Fm3̄m NiSi₂(111)/Pmn2₁ AgCd₂GaS₄(100) interface; r2SCAN+rVV10 with HSE06 band edges (remark: this method failed a lab check: a barrier's change between two metals on one substrate); n-type SBH 0.31 eV; p-type SBH 1.91 eV
Pm-3m HoRh(110) on P63mc AlN(11-20), fit 2; r2SCAN+rVV10 with HSE06 band edges (remark: this method failed a lab check: a barrier's change between two metals on one substrate; 4f levels left out); n-type SBH 2.45 eV; p-type SBH 3.19 eV
1L WSSe (Se side down)/Ag(111); r2SCAN+rVV10 with HSE06 band edges (remark: this method failed a lab check: a barrier's change between two contacts, against spectra); n-type SBH 0.72 eV; p-type SBH 1.21 eV
interface between Tm₀.₇Al₀.₃O₀.₉₁N₀.₃₉ and SiGe₃; r2SCAN with hybrid band edges (remark: a learned potential made the glass; this method failed its lab check; 4f levels left out); conduction band offset (barrier for electrons) 2.014 eV; valence band offset (barrier for holes) 1.37 eV
Im-3m Li(110) on P-3m1 ThCu2P2(0001); r2SCAN+rVV10 with HSE06 band edges (remark: this method failed a lab check: a barrier's change between two metals on one substrate); n-type SBH -0.0781 eV; p-type SBH 0.427 eV
P6/mmm ThNi2(0001) on Fm-3m SrO(100), fit 2; r2SCAN+rVV10 with HSE06 band edges (remark: this method failed a lab check: a barrier's change between two metals on one substrate); n-type SBH 1.73 eV; p-type SBH 3.04 eV
NiSi on Si(111), with segregated Se; r2SCAN with HSE06 band edges (remark: this method failed its lab check); n-type SBH 0.51 eV; p-type SBH 0.61 eV
Fm-3m Au(110) on I-42d ZnSiAs2(101); r2SCAN+rVV10 with HSE06 band edges (remark: this method failed a lab check: a barrier's change between two metals on one substrate); n-type SBH 1.28 eV; p-type SBH 0.414 eV
CuS2 on 6H-SiC(0001); r2SCAN with HSE06 band edges (remark: this method failed its lab check); n-type SBH 0.07 eV; p-type SBH 2.84 eV
Fm3̄m ScS(100)/Cmcm InVO₄(001) interface; r2SCAN+rVV10 with HSE06 band edges (remark: this method failed a lab check: a barrier's change between two metals on one substrate); n-type SBH 0.451 eV; p-type SBH 4.20 eV
Fm3̄m LaBi(100)/I4̄ Cu₂ZnSnS₄(100) interface; r2SCAN+rVV10 with HSE06 band edges (remark: this method failed a lab check: a barrier's change between two metals on one substrate); n-type SBH 0.35 eV; p-type SBH 0.98 eV
Pm3̄m TiIr₃(110)/I4̄2d CuGaS₂(110) interface; r2SCAN+rVV10 with HSE06 band edges (remark: this method failed a lab check: a barrier's change between two metals on one substrate); n-type SBH 0.95 eV; p-type SBH 1.23 eV
Im-3m Mo(110) on C2/c Li3TaO4(001); r2SCAN+rVV10 with HSE06 band edges (remark: this method failed a lab check: a barrier's change between two metals on one substrate); n-type SBH 1.72 eV; p-type SBH 4.44 eV
1L PtSe₂/Sc(0001); r2SCAN+rVV10 with HSE06 band edges (remark: the sheet didn't stay whole; this method failed a lab check: a barrier's change between two contacts, against spectra); n-type SBH 1.457 eV; p-type SBH 0.284 eV
interface between HfO₂ and Ge; r2SCAN with hybrid band edges, after melting in r2SCAN (remark: this method failed its lab check); conduction band offset (barrier for electrons) 2.605 eV; valence band offset (barrier for holes) 3.009 eV; vs measured: the interface of Ge with HfO2: valence band offset = 3 eV (Ge's edge is the higher, film, oxide grown by MOCVD, internal photoemission); the interface of HfO2 with Ge: conduction band offset = 2.2 eV (in size)
Pnma NiGe(101)/Pm3̄m LaAlO₃(110) interface; r2SCAN+rVV10 with HSE06 band edges (remark: this method failed a lab check: a barrier's change between two metals on one substrate); n-type SBH 1.60 eV; p-type SBH 3.26 eV
Pm3̄m VIr₃(111)/P6₃/mmc BaAgSb(0001) interface; r2SCAN+rVV10 with HSE06 band edges (remark: this method failed a lab check: a barrier's change between two metals on one substrate); n-type SBH 0.852 eV; p-type SBH -0.497 eV
Pm3̄m HfIr₃(110)/Pm3̄m RbAu(110) interface; r2SCAN+rVV10 with HSE06 band edges (remark: this method failed a lab check: a barrier's change between two metals on one substrate); n-type SBH -0.237 eV; p-type SBH 0.417 eV
AuAl₂ on top of AlGaAs₂(001); r2SCAN with HSE06 band edges (remark: this method failed a lab check: a barrier's change between two contacts on one III–V crystal; this method failed a lab check: a barrier's change between two nitrides or other such compounds on Si or Ge); n-type SBH 1.13 eV; p-type SBH 0.61 eV
Im3̄m Nb(110)/P4mm BaTiO₃(110) interface; r2SCAN+rVV10 with HSE06 band edges (remark: this method failed a lab check: a barrier's change between two metals on one substrate); n-type SBH 0.0304 eV; p-type SBH 3.25 eV
Ta on InAlP2(110); r2SCAN with HSE06 band edges (remark: this method failed a lab check: a barrier's change between two contacts on one III–V crystal; this method failed a lab check: a barrier's change between two nitrides or other such compounds on Si or Ge); n-type SBH 1.09 eV; p-type SBH 1.14 eV
Im-3m V(100) on Pm-3m SrZrO3(100); r2SCAN+rVV10 with HSE06 band edges (remark: this method failed a lab check: a barrier's change between two metals on one substrate); n-type SBH 1.38 eV; p-type SBH 3.46 eV
Pm-3m RuAl(100) on R-3m Ba2PCl(10-14); r2SCAN+rVV10 with HSE06 band edges (remark: this method failed a lab check: a barrier's change between two metals on one substrate); n-type SBH 0.141 eV; p-type SBH 1.67 eV
amorphous Al0.8Sm0.2O1.09N0.27 on GaN; r2SCAN with hybrid band edges (remark: a learned potential made the glass; this method failed a lab check: barrier for electrons; 4f levels left out); conduction band offset (barrier for electrons) 1.84 eV
Fm3̄m Co₂MnSi(110)/Amm2 KNbO₃(010) interface; r2SCAN+rVV10 with HSE06 band edges (remark: this method failed a lab check: a barrier's change between two metals on one substrate); n-type SBH -0.09 eV; p-type SBH 3.38 eV
interface between Zr₀.₈Ba₀.₂O₁.₁N₀.₄₇ and GaN; r2SCAN with hybrid band edges (remark: a learned potential made the glass; this method failed a lab check: barrier for electrons); conduction band offset (barrier for electrons) 1.096 eV
Im-3m K(110) on P63/m PrBr3(10-10); r2SCAN+rVV10 with HSE06 band edges (remark: this method failed a lab check: a barrier's change between two metals on one substrate; 4f levels left out); n-type SBH 0.191 eV; p-type SBH 4.12 eV
P63/mmc Ta2AlC(0001) on Fm-3m MgO(100); r2SCAN+rVV10 with HSE06 band edges (remark: this method failed a lab check: a barrier's change between two metals on one substrate); n-type SBH 3.04 eV; p-type SBH 3.65 eV
Nb₅Si₃ on top of CdZnTe₂(001); r2SCAN with HSE06 band edges (remark: this method failed its lab check); n-type SBH 1.17 eV; p-type SBH 0.31 eV
Fm3̄m ScSe(100)/F4̄3m ScAuSn(110) interface; r2SCAN+rVV10 with HSE06 band edges (remark: this method failed a lab check: a barrier's change between two metals on one substrate); n-type SBH 0.35 eV; p-type SBH -0.20 eV
P2₁3 RhSi(100)/Fm3̄m SrS(100) interface; r2SCAN+rVV10 with HSE06 band edges (remark: this method failed a lab check: a barrier's change between two metals on one substrate); n-type SBH 1.28 eV; p-type SBH 2.14 eV
ZrB₁₂ on top of SiGe(110); r2SCAN with HSE06 band edges (remark: this method failed its lab check); n-type SBH 0.71 eV; p-type SBH 0.32 eV